Simulation summary

- zinc beryllium telluride (ZnBeTe<sub>2</sub>) (Pmn2<sub>1</sub>), Li<sub>Zn</sub> defect, growth conditions most conducive to defect formation: r²SCAN+rVV10 with HSE06 band edges formation energy E<sub>f</sub> of the defect with charge 0 for a Fermi level at the top of the valence band 0.94 eV, formation energy E<sub>f</sub> of the defect with charge -1 for a Fermi level at the top of the valence band 1.00 eV
- GeIrSe (P21), Sb on Se's site, site 2a at 0.15 0.75 0.62, in the growth that favours it most: r²SCAN with HSE06 band edges formation energy E<sub>f</sub> of the defect with charge 0 for a Fermi level at the top of the valence band 1.43 eV, formation energy E<sub>f</sub> of the defect with charge -1 for a Fermi level at the top of the valence band 1.44 eV
- tantalum cobalt arsenide (Ta<sub>4</sub>Co<sub>5</sub>As<sub>5</sub>) (I-4), Ge<sub>As</sub> defect, at (0.09, 0.21, 0.75), Wyckoff 8g, synthesis conditions most conducive to this defect: r²SCAN with HSE06 band edges formation energy E<sub>f</sub> of the defect with charge +1 for a Fermi level at the top of the valence band -0.08 eV, formation energy E<sub>f</sub> of the defect with charge 0 for a Fermi level at the top of the valence band 0.65 eV, formation energy E<sub>f</sub> of the defect with charge -1 for a Fermi level at the top of the valence band 1.51 eV
- magnesium zinc oxide (Mg<sub>4</sub>ZnO<sub>5</sub>) (C2/m), N<sub>O</sub> defect, 4i site, fractional coordinates 0.4, 0, 0.1, growth regime where this defect forms most readily: r²SCAN with HSE06 band edges formation energy E<sub>f</sub> of the defect with charge 0 for a Fermi level at the top of the valence band 3.16 eV, formation energy E<sub>f</sub> of the defect with charge -1 for a Fermi level at the top of the valence band 5.30 eV
- magnesium zinc oxide (Mg<sub>2</sub>ZnO<sub>3</sub>) (Cmc2<sub>1</sub>), H<sub>i</sub> defect, growth conditions most conducive to defect formation: r²SCAN with HSE06 band edges formation energy E<sub>f</sub> of the defect with charge +1 for a Fermi level at the top of the valence band -1.24 eV, formation energy E<sub>f</sub> of the defect with charge -1 for a Fermi level at the top of the valence band 6.37 eV
- LaAgOTe (P4/nmm), N<sub>Te</sub> defect, growth conditions most conducive to defect formation: r²SCAN with HSE06 band edges formation energy E<sub>f</sub> of the defect with charge 0 for a Fermi level at the top of the valence band 4.76 eV, formation energy E<sub>f</sub> of the defect with charge -1 for a Fermi level at the top of the valence band 4.78 eV
- Ba<sub>2</sub>GeAs<sub>2</sub> (P2<sub>1</sub>/c), C<sub>As</sub> defect, lattice site 4e (0.24, 0.6, 0.66), growth environment where the defect forms most readily: r²SCAN+rVV10 with HSE06 band edges (remark: further charges may be stable) formation energy E<sub>f</sub> of the defect with charge -1 for a Fermi level at the top of the valence band 3.55 eV
- orthorhombic La<sub>2</sub>TiO<sub>5</sub>, N<sub>O</sub> defect, 4c site at fractional coordinates (0.26, 0.25, 0.38), growth optimized for forming this defect: r²SCAN with HSE06 band edges formation energy E<sub>f</sub> of the defect with charge +3 for a Fermi level at the top of the valence band -3.48 eV, formation energy E<sub>f</sub> of the defect with charge +2 for a Fermi level at the top of the valence band -1.94 eV, formation energy E<sub>f</sub> of the defect with charge 0 for a Fermi level at the top of the valence band 1.73 eV, formation energy E<sub>f</sub> of the defect with charge -1 for a Fermi level at the top of the valence band 3.77 eV
- Y5ScN6 (C2/m), Y vacancy, site 4g at 0 0.34 0, in the growth that favours it most: r²SCAN with HSE06 band edges formation energy E<sub>f</sub> of the defect with charge +3 for a Fermi level at the top of the valence band 4.40 eV, formation energy E<sub>f</sub> of the defect with charge -2 for a Fermi level at the top of the valence band 7.08 eV, formation energy E<sub>f</sub> of the defect with charge -3 for a Fermi level at the top of the valence band 7.11 eV
- magnesium cadmium zinc selenide (MgCd<sub>2</sub>ZnSe<sub>4</sub>) (I-4), V<sub>Cd</sub> defect, 2c site at fractional coordinates (0, 0.5, 0.25), growth optimized for forming this defect: r²SCAN+rVV10 with HSE06 band edges formation energy E<sub>f</sub> of the defect with charge +2 for a Fermi level at the top of the valence band 1.51 eV, formation energy E<sub>f</sub> of the defect with charge 0 for a Fermi level at the top of the valence band 2.56 eV, formation energy E<sub>f</sub> of the defect with charge -1 for a Fermi level at the top of the valence band 2.85 eV, formation energy E<sub>f</sub> of the defect with charge -2 for a Fermi level at the top of the valence band 4.13 eV
- strontium scandium oxide (Sr<sub>3</sub>Sc<sub>2</sub>O<sub>6</sub>) (I4/mmm), H<sub>i</sub> defect, growth conditions most conducive to defect formation: r²SCAN with HSE06 band edges formation energy E<sub>f</sub> of the defect with charge +1 for a Fermi level at the top of the valence band -1.20 eV, formation energy E<sub>f</sub> of the defect with charge -1 for a Fermi level at the top of the valence band 3.31 eV
- Al<sub>5</sub>C<sub>3</sub>N (P6<sub>3</sub>mc), Si<sub>N</sub> defect, growth conditions most conducive to defect formation: r²SCAN with HSE06 band edges (remark: further charges may be stable) formation energy E<sub>f</sub> of the defect with charge 0 for a Fermi level at the top of the valence band 3.55 eV, formation energy E<sub>f</sub> of the defect with charge -1 for a Fermi level at the top of the valence band 3.82 eV
- silver indium selenide (AgIn<sub>5</sub>Se<sub>8</sub>) (P-42m), Se<sub>i</sub> defect, growth conditions most conducive to defect formation: r²SCAN+rVV10 with HSE06 band edges (remark: further charges may be stable) formation energy E<sub>f</sub> of the defect with charge +2 for a Fermi level at the top of the valence band 0.65 eV, formation energy E<sub>f</sub> of the defect with charge 0 for a Fermi level at the top of the valence band 1.32 eV
- palladium phosphide (PdP<sub>2</sub>) (C2/c), Si<sub>P</sub> defect, growth conditions most conducive to defect formation: r²SCAN with HSE06 band edges formation energy E<sub>f</sub> of the defect with charge 0 for a Fermi level at the top of the valence band 1.16 eV, formation energy E<sub>f</sub> of the defect with charge -1 for a Fermi level at the top of the valence band 1.19 eV
- La3CuSnSe7 (P63, no. 173), Al(Sn) defect, in the growth that favours it most: r²SCAN+rVV10 with HSE06 band edges (remark: further charges may be stable) formation energy E<sub>f</sub> of the defect with charge 0 for a Fermi level at the top of the valence band 0.36 eV, formation energy E<sub>f</sub> of the defect with charge -1 for a Fermi level at the top of the valence band 0.59 eV
- magnesium zinc nitride (MgZn<sub>2</sub>N<sub>2</sub>) (P-3m1), N<sub>Zn</sub> defect, in equilibrium with the host's decomposition products: r²SCAN with HSE06 band edges (remark: further charges may be stable) formation energy E<sub>f</sub> of the defect with charge +3 for a Fermi level at the top of the valence band 1.59 eV, formation energy E<sub>f</sub> of the defect with charge +1 for a Fermi level at the top of the valence band 2.50 eV, formation energy E<sub>f</sub> of the defect with charge 0 for a Fermi level at the top of the valence band 2.86 eV, formation energy E<sub>f</sub> of the defect with charge -1 for a Fermi level at the top of the valence band 3.73 eV, formation energy E<sub>f</sub> of the defect with charge -2 for a Fermi level at the top of the valence band 5.21 eV, formation energy E<sub>f</sub> of the defect with charge -3 for a Fermi level at the top of the valence band 7.14 eV
- silver scandium selenide (AgScSe<sub>2</sub>) (P-3m1), As<sub>Se</sub> defect, growth conditions most conducive to defect formation: r²SCAN with HSE06 band edges formation energy E<sub>f</sub> of the defect with charge +2 for a Fermi level at the top of the valence band 2.43 eV, formation energy E<sub>f</sub> of the defect with charge +1 for a Fermi level at the top of the valence band 1.90 eV, formation energy E<sub>f</sub> of the defect with charge 0 for a Fermi level at the top of the valence band 1.61 eV, formation energy E<sub>f</sub> of the defect with charge -1 for a Fermi level at the top of the valence band 1.82 eV
- cadmium zinc selenide (CdZnSe<sub>2</sub>) (R3m), N<sub>Se</sub> defect, at (0, 0, 0.62) on Wyckoff site 3a, growth optimized to form this defect: r²SCAN+rVV10 with HSE06 band edges formation energy E<sub>f</sub> of the defect with charge +1 for a Fermi level at the top of the valence band 3.73 eV, formation energy E<sub>f</sub> of the defect with charge 0 for a Fermi level at the top of the valence band 3.01 eV, formation energy E<sub>f</sub> of the defect with charge -1 for a Fermi level at the top of the valence band 3.09 eV
- Be2Ge2As3P (C2), C on P's site, in the growth that favours it most: r²SCAN with HSE06 band edges formation energy E<sub>f</sub> of the defect with charge 0 for a Fermi level at the top of the valence band 2.35 eV, formation energy E<sub>f</sub> of the defect with charge -1 for a Fermi level at the top of the valence band 2.38 eV
- B-Ta<sub>2</sub>O<sub>5</sub>, Ce<sub>Ta</sub> defect, growth conditions most conducive to defect formation: r²SCAN with HSE06 band edges formation energy E<sub>f</sub> of the defect with charge +1 for a Fermi level at the top of the valence band 2.08 eV, formation energy E<sub>f</sub> of the defect with charge -1 for a Fermi level at the top of the valence band 3.88 eV, formation energy E<sub>f</sub> of the defect with charge -2 for a Fermi level at the top of the valence band 7.74 eV
- Zn<sub>5</sub>TeSe<sub>4</sub> (I-4m2), Te<sub>Zn</sub> defect, lattice site 4e (0, 0, 0.19), growth environment where the defect forms most readily: r²SCAN with HSE06 band edges (remark: further charges may be stable) formation energy E<sub>f</sub> of the defect with charge +2 for a Fermi level at the top of the valence band 1.12 eV, formation energy E<sub>f</sub> of the defect with charge +1 for a Fermi level at the top of the valence band 1.47 eV, formation energy E<sub>f</sub> of the defect with charge 0 for a Fermi level at the top of the valence band 2.16 eV, formation energy E<sub>f</sub> of the defect with charge -1 for a Fermi level at the top of the valence band 3.97 eV, formation energy E<sub>f</sub> of the defect with charge -2 for a Fermi level at the top of the valence band 5.77 eV
- SrLaSbTe (R3m), Zr<sub>La</sub> defect, growth conditions most conducive to defect formation: r²SCAN+rVV10 with HSE06 band edges formation energy E<sub>f</sub> of the defect with charge +1 for a Fermi level at the top of the valence band 0.17 eV, formation energy E<sub>f</sub> of the defect with charge 0 for a Fermi level at the top of the valence band 1.07 eV
- barium lanthanum scandium oxide (BaLa<sub>2</sub>Sc<sub>2</sub>O<sub>7</sub>) (P4<sub>2</sub>/mnm), Zr<sub>La</sub> defect, growth conditions most conducive to defect formation: r²SCAN with HSE06 band edges formation energy E<sub>f</sub> of the defect with charge +1 for a Fermi level at the top of the valence band -2.93 eV, formation energy E<sub>f</sub> of the defect with charge -1 for a Fermi level at the top of the valence band 6.78 eV
- δ-GaSe, N<sub>Se</sub> defect, 2b site (1/3, 2/3, 0.61), under the growth conditions most favorable for the defect: r²SCAN+rVV10 with HSE06 band edges formation energy E<sub>f</sub> of the defect with charge 0 for a Fermi level at the top of the valence band 2.31 eV, formation energy E<sub>f</sub> of the defect with charge -1 for a Fermi level at the top of the valence band 2.44 eV